Computed values

When Au3Ca6Ge5 (Cm, No. 8) is calculated with r²SCAN, the energy above the ground-state hull is 6 meV per atom, the cohesive energy is 3.79 eV per atom, the Fermi-level density of states is 0.36 per eV per atom, the bare linear specific-heat coefficient γb is 12.0 mJ/(mol K²), the mass density is 6.05 g/cm³ and the ΔEf with SOC is -0.788 eV per atom.
When Pt6HfMg (P4/mmm, No. 123) is calculated with r²SCAN, the energy above the ground-state hull is 0.0 meV per atom, the cohesive energy is 6.19 eV per atom, the Fermi-level density of states is 0.67 per eV per atom, the bare linear specific-heat coefficient γb is 12.64 mJ/(mol K²), the mass density is 18.28 g/cm³ and the ΔEf with SOC is -0.894 eV per atom.
When ZnAuSrBa (F-43m, No. 216) is calculated with r²SCAN, the energy above the ground-state hull is 88 meV per atom, the cohesive energy is 2.61 eV per atom, the Fermi-level density of states is 0.88 per eV per atom, the bare linear specific-heat coefficient γb is 8.28 mJ/(mol K²), the mass density is 6.62 g/cm³ and the ΔEf with SOC is -0.424 eV per atom.
When IrMo2B2 (Pnnm, No. 58) is calculated with r²SCAN, the energy above the ground-state hull is 43 meV per atom, the cohesive energy is 6.58 eV per atom, the Fermi-level density of states is 0.47 per eV per atom, the bare linear specific-heat coefficient γb is 5.55 mJ/(mol K²), the mass density is 12.04 g/cm³ and the ΔEf with SOC is -0.426 eV per atom.
We ran r²SCAN on Ti3Zn (Pm-3m) and found that its energy above the ground-state hull is 22 meV per atom, its cohesive energy is 3.99 eV per atom, its Fermi-level density of states is 0.91 per eV per atom, its bare linear specific-heat coefficient γb is 8.64 mJ/(mol K²) and its mass density is 5.38 g/cm³.
We ran r²SCAN+rVV10 on La4CuSe3 (P2/c) and found that its energy above the ground-state hull is 49 meV per atom, its cohesive energy is 5.34 eV per atom, its Fermi-level density of states is 0.73 per eV per atom, its bare linear specific-heat coefficient γb is 13.76 mJ/(mol K²) and its mass density is 6.32 g/cm³.
When Sn2AlAgSr (I-4m2, No. 119) is calculated with r²SCAN, the energy above the ground-state hull is 68 meV per atom, the cohesive energy is 3.27 eV per atom, the Fermi-level density of states is 0.29 per eV per atom, the bare linear specific-heat coefficient γb is 3.40 mJ/(mol K²), the mass density is 5.89 g/cm³ and the ΔEf with SOC is -0.312 eV per atom.
When Sc5Cu3 (P4/mmm) is calculated with r²SCAN, the energy above the ground-state hull is 48 meV per atom, the cohesive energy is 4.15 eV per atom, the Fermi-level density of states is 0.78 per eV per atom, the bare linear specific-heat coefficient γb is 14.80 mJ/(mol K²) and the mass density is 4.51 g/cm³.
We ran r²SCAN on Ga7Zr3 (C2/m, No. 12) and found that its energy above the ground-state hull is 35 meV per atom, its cohesive energy is 4.25 eV per atom, its Fermi-level density of states is 0.39 per eV per atom, its bare linear specific-heat coefficient γb is 9.2 mJ/(mol K²) and its mass density is 7.24 g/cm³.
When Ta2GaC (R3m) is calculated with r²SCAN, the energy above the ground-state hull is 0.0 meV per atom, the cohesive energy is 7.17 eV per atom, the Fermi-level density of states is 0.34 per eV per atom, the bare linear specific-heat coefficient γb is 3.20 mJ/(mol K²), the mass density is 13.02 g/cm³ and the ΔEf with SOC is -0.582 eV per atom. Measurements on Ta2GaC (P63/mmc) find a density of 13.01 g/cm³ (X-ray diffraction).
We ran r²SCAN on Ni15Ca5B4 (P63/mmc, No. 194) and found that its energy above the ground-state hull is 0.0 meV per atom, its cohesive energy is 4.67 eV per atom, its Fermi-level density of states is 0.38 per eV per atom, its bare linear specific-heat coefficient γb is 21.6 mJ/(mol K²) and its mass density is 6.13 g/cm³.
When Sc2CuZn (P4/mmm) is calculated with r²SCAN, the energy above the ground-state hull is 3 meV per atom, the cohesive energy is 3.69 eV per atom, the Fermi-level density of states is 0.65 per eV per atom, the bare linear specific-heat coefficient γb is 6.16 mJ/(mol K²) and the mass density is 5.13 g/cm³.